Simulation summary

Compound & Symmetry & Case & Method & Remark & Result & observed \\
\hline
TlMoBr$_{6}$ & P$\bar{1}$ & - & r²SCAN+U+rVV10 shifted to the HSE06 gap & - & static refractive index n(0) 2.67; high-frequency dielectric constant 7.14; real refractive index (589 nm) 2.41; long-wavelength birefringence 0.152; Δn(589 nm) 0.318; absorption threshold for vertical transitions at α = 1 μm⁻¹ 1.06 eV & - \\
LaMnN$_{2}$ & Pmmn & - & r²SCAN & - & ρ 6.86 g/cm^3; formation energy ΔE$_{cp}$ relative to the most competing phases -43 meV/atom; cohesion energy 5.33 eV atom⁻¹ & - \\
Li$_{2}$Tl$_{3}$MoF$_{9}$ & P$\bar{3}$m1 & - & r²SCAN+U shifted to the HSE06 gap & - & ordinary refractive index at 589 nm 1.84; c-axis refractive index at 589 nm 1.89 & - \\
MgPdTe & F$\bar{4}$3m & - & PBEsol & - & ν$_{H}$ 0.362; longitudinal sound velocity v$_{l}$ (polycrystalline) 4.198 km/s; polycrystalline shear wave velocity 1.950 km/s; elastic-constant Debye temperature T$_{D}$ 236.7 K & - \\
La2AgAu4Al3 & P-4m2 & - & r²SCAN & - & lightness (L*) 81; a* -2; yellowness (b*) 9; C*$_{ab}$ 9 & - \\
CuNi$_{2}$(PO$_{4}$)$_{2}$ & P2$_{1}$/c & - & r²SCAN+U & - & VB effective density of states at 300 K 1.9e+20 cm⁻³; separation of the two highest valence bands in the VBM spin channel 0.05 eV; ΔE to VB top of opposite spin 0.21 eV & - \\
PbFCl-type PrOCl & P4/nmm & at 300 K & r²SCAN & - & lattice thermal conductivity along the a axis within a single 100 nm grain 6.1 W/m-K; lattice thermal conductivity κ$_{L}$ of an individual 100 nm crystallite along the b axis 6.1 W/m-K; single-grain lattice thermal conductivity κ$_{l}$ (c axis, 100 nm grain) 1.6 W/m-K & - \\
Cu$_{2}$AgSnP$_{7}$ & P2$_{1}$/m & temperature: 300 & r²SCAN & - & maximum directional lattice thermal conductivity at 300 K from the Boltzmann transport equation with r2SCAN 3.49 W/m-K; isotope-pure κ$_{ph}$ at T = 300 K, averaged over directions (BTE, r2SCAN) 2.87 W/m-K; 4ph scattering rate Γ$_{4ph}$ normalised by the total rate for heat-carrying modes at 300 K (BTE with r2SCAN force constants) 12.0 %; κ-weighted median phonon MFP (r2SCAN, BTE, 300 K) 41.2 nm; κ$_{lat}$ along the a axis at 300 K from the phonon Boltzmann equation in r2SCAN 2.78 W/m-K; κ$_{lat}$,b (300 K, BTE, r2SCAN) 2.54 W/m-K & - \\
antiperovskite La$_{3}$InO & Pm$\bar{3}$m & - & HSE06 & - & min. optical phonon freq. at Γ (imag. as negative) 87.69 cm-1 & - \\
BaNb$_{2}$O$_{3}$(PO$_{4}$)$_{2}$ & R$\bar{3}$m & free carriers (electrons) & r²SCAN+SOC & - & peak relaxation-time-normalized power factor at 300 K 32 ×10¹⁰ W/(m K² s); peak relaxation-time-normalized power factor at 600 K 63 ×10¹⁰ W/(m K² s); peak relaxation-time-normalized power factor at 900 K 83 ×10¹⁰ W/(m K² s) & - \\
Ti$_{2}$NiAu & P4mm & -2.4% biaxial strain in the (100) plane & PBEsol & without LO-TO splitting & ω$_{max}$(Γ) 309 cm-1 & - \\
Al$_{4}$C$_{2.625}$Si$_{0.375}$ & R$\bar{3}$m & randomly mixed alloy & r²SCAN & The cell didn't keep the structure that is given, since its atoms lie 0.31 Å (rms) from their sites, so its values are those of a distorted form & mixing energy per atom (ΔE$_{mix}$) 112.5 meV/atom; interaction parameter of mixing Ω$_{mix}$ 2.401 eV per shared site; ρ 2.85 g/cm^3; departure of the cell volume from Vegard's law (positive if larger) 0.2 % & - \\
CdIn$_{2}$Se$_{4}$ & P$\bar{4}$2m & - & DD-r²SCANH & - & theoretical lowest direct band-gap energy E$_{dir}$ 2.101 eV & smallest direct gap = 1.73 eV (α, absorption edge) \\
Hf$_{5}$ZrN$_{3}$ & C2/m & - & r²SCAN & - & Hf 5d partial density of states at the Fermi level per eV per Hf atom 0.50; Zr 4d partial density of states at the Fermi level per eV per Zr atom 0.56; N 2p partial density of states at the Fermi level per eV per N atom 0.097 & - \\
La$_{2}$Cu$_{2}$O$_{5}$ & Pnma & - & r²SCAN+U & - & largest local moment 0.63 μ_B; magnetic polarization J 0.00 T; energy advantage of parallel spin alignment over the best alternative arrangement -31 meV per magnetic atom & - \\
Sc2S3 & Fddd & Sc migration by the vacancy mechanism, charge: 3, path: the easiest & HSE06 on a learned potential's paths & - & migration energy barrier 1.12 eV & - \\
Dy$_{3}$Co$_{11}$B$_{4}$ & P6/mmm & - & r²SCAN & - & net moment of the non-4f electrons 10.36 μB per formula unit; non-4f contribution to the magnetisation 0.57 T & - \\
In$_{7}$AlAs$_{8}$ & F$\bar{4}$3m & - & a fit to the RPA's screening (on r²SCAN's bands) & - & inverse screening length 1.16 Å⁻¹ & - \\
BaPd2Si & Pnma & - & r²SCAN & - & ΔE$_{f}$ -0.75 eV atom⁻¹ & - \\
α-quartz SiO$_{2}$ & P3$_{2}$21 & +3% shear strain between [0001] and [11-20] & HSE06 & - & nearest-neighbor distance averaged over all atoms 1.608 Å; shortest center-to-vertex distance in the Si coordination polyhedron 1.604 Å; longest Si–neighbour distance in the first coordination sphere 1.616 Å & - \\
Sr$_{2}$MgAg$_{2}$ & C2/m & - & r²SCAN & - & ε$_{1}$ at 633 nm -12; absorptive part ε$_{2}$ of the complex permittivity for 633 nm light 8.4 & - \\
MgCrSF$_{5}$ & P$\bar{1}$ & - & HSE06 & - & largest magnitude of the magnetisation integrated over one Cr-centred atomic sphere 2.44 μ_B & - \\
Rb$_{2}$Bi$_{2}$NpS$_{6}$ & C2/m & - & r²SCAN+rVV10 shifted to the HSE06 gap & - & theoretical onset–gap separation (E$_{onset}$ − E$_{gap}$) 0.49 eV; absorption threshold for vertical transitions at α = 10 μm⁻¹ 3.69 eV; direct optical absorption coefficient α at λ = 589 nm 0.00 per μm; ideal PCE at 0.5 μm absorber thickness (direct transitions only) 6.6 % & - \\
TiPdAu$_{2}$ & Pmmn & - & MACE-MPA-0 (machine-learned potential) & - & V/N 16.5 A^3/atom & - \\